Simulation summary

Formula & Space group & Case & Functional & Remark & Result \\
\hline
VP$_2$O$_7$ & P2$_1$ & - & r2SCAN+U & - & effective density of states in the valence band at 300 K 1.2e+20 per cm³; VB1–VB2 splitting in the spin channel of the VBM 0.07 eV; energy spacing ΔE between the α- and β-spin valence-band tops 1.09 eV \\
BaBi$_2$Ga$_2$O$_7$ & C2 & - & DFT (r2SCAN) & - & elastic tensor component C$_{11}$ 105 GPa; elastic tensor component C$_{12}$ 49.7 GPa; elastic tensor component C$_{13}$ 23.8 GPa; elastic tensor component C$_{22}$ 76.3 GPa; elastic tensor component C$_{23}$ 11.2 GPa; elastic tensor component C$_{33}$ 49.2 GPa \\
Ti$_8$PdAg$_3$ & P4/mmm & - & DFT (r2SCAN) & - & interband contribution to ε$_2$ at 0.5 eV 44; interband contribution to ε$_2$ at 0.75 eV 33; interband contribution to ε$_2$ at 1 eV 32; interband contribution to ε$_2$ at 1.25 eV 29; interband contribution to ε$_2$ at 1.5 eV 35; interband contribution to ε$_2$ at 2 eV 29 \\
MoPd$_{12}$Sn$_3$ & P4/mmm & - & r2SCAN + spin-orbit coupling & - & magnetocrystalline anisotropy energy per unit volume 0.18 MJ/m³; MAE 0.28 meV per magnetic atom; magnetization due to electron spin 0.06 T \\
PrSCl & P2$_1$/c & - & hybrid DFT (HSE06) & 4f levels left out & calculated E$_{gap}$ 3.6 eV \\
Sr2SiO4 & Cmc21 & (001) surface & DFT (r2SCAN) & perhaps lowered by a distortion & specific surface energy 0.4 J/m² \\
Pb$_2$Hg$_4$O(NO$_3$)$_6$ & Fd$\bar{3}$m & - & DFT (r2SCAN) & without LO-TO splitting & maximum zone-center phonon frequency (no LO-TO splitting) 1421 1/cm \\
BaPd$_6$Ge$_4$ & P$\bar{6}$m2 & - & AM05 & - & average DOS within approximately ±0.4 eV of the Fermi level 0.442 states/eV per atom \\
Sc$_2$InAlN$_4$ & R$\bar{3}$m & - & DFT (PBEsol) & - & C13 102.9 GPa; C33 422.8 GPa; C44 107.1 GPa; Hill-averaged Poisson ratio 0.257; longitudinal wave speed c$_L$ in a polycrystal 8.282 km s⁻¹; shear sound speed (polycrystalline) 4.738 km s⁻¹ \\
GdAu$_2$Pb & Fm$\bar{3}$m & - & r2SCAN+SOC & - & net magnetization 1.8 Bohr magnetons per atom \\
Sc5Bi & Cmmm & - & DFT (r2SCAN) & - & optical absorption per unit volume of a small spherical particle in water between 400 and 700 nm 17 μm²/μm³; optical absorption per unit volume of a small spherical particle in water between 700 and 1350 nm 7.2 μm²/μm³ \\
La$_2$ScAu$_3$Al$_4$ & P$\bar{4}$m2 & - & DFT (r2SCAN) & - & spectral width of the hyperbolic regime 0.00 eV; ⟨ε$_2$^inter⟩ (800–2500 nm) 33 \\